According to r2SCAN+rVV10, InAl4Se7 (indium aluminum selenide) (space group Pmn21, No. 31) has an E_form of -0.86 eV/atom.